crystal  space group  theory  result
LaAlO3  Cmcm  r²SCAN  La-projected ⟨ωph⟩ 134 cm^-1; Al-projected ⟨ωph⟩ 490 cm^-1; O-projected ⟨ωph⟩ 432 cm^-1
thiospinel CuTi2S4  -  r²SCAN  net spin moment 0.11 μB/atom